Formula, Symmetry, Theory, Result
HfAs8O18, "C2/c, No. 15", r2SCAN, energy above hull 0.0 meV/atom; cohesive energy 4.53 eV/atom; density 4.77 g/cm³; formation energy with spin-orbit coupling -1.553 eV/atom
K2Mg2Si2O7, P-31m, r2SCAN, energy above hull 12 meV/atom; cohesive energy 5.46 eV/atom; density 3.33 g/cm³
Li3Tl3ZnBr8, "R-3m, No. 166", r2SCAN+rVV10, energy above hull 65 meV/atom; cohesive energy 2.92 eV/atom; density 5.33 g/cm³; formation energy with spin-orbit coupling -1.190 eV/atom
CaCo(CO3)2, R-3, r2SCAN+U, energy above hull 3 meV/atom; density 3.39 g/cm³
Ca2LaFe2GaO8, "Pm, No. 6", r2SCAN+U, energy above hull 23 meV/atom; density 5.13 g/cm³
RbLuPo2, "R-3m, No. 166", r2SCAN+rVV10, energy above hull 0.0 meV/atom; cohesive energy 3.86 eV/atom; density 7.41 g/cm³; formation energy with spin-orbit coupling -1.176 eV/atom
MoTeS, R3m, r2SCAN+rVV10, energy above hull 59 meV/atom; cohesive energy 4.45 eV/atom; density 6.60 g/cm³; formation energy with spin-orbit coupling -0.584 eV/atom
Fr2KInCl6, "Fm-3m, No. 225", r2SCAN+rVV10, energy above hull 0.0 meV/atom; density 4.16 g/cm³; formation energy with spin-orbit coupling -2.040 eV/atom
Sr2BiGaSe5, "Cmc21, No. 36", r2SCAN+rVV10, energy above hull 1 meV/atom; cohesive energy 3.95 eV/atom; density 5.75 g/cm³; formation energy with spin-orbit coupling -1.367 eV/atom
KNaEuTaO5, "P4/nmm, No. 129", r2SCAN, energy above hull 0.0 meV/atom; cohesive energy 5.74 eV/atom; density 5.95 g/cm³; formation energy with spin-orbit coupling -2.830 eV/atom
PbSb2O6-type calcium metaantimonate, "P-31m, No. 162", r2SCAN, energy above hull 0.0 meV/atom; cohesive energy 4.76 eV/atom; density 5.23 g/cm³; formation energy with spin-orbit coupling -2.061 eV/atom
C10H2F4O2S, "P-1, No. 2", r2SCAN+rVV10, energy above hull 395 meV/atom; cohesive energy 5.40 eV/atom; density 2.03 g/cm³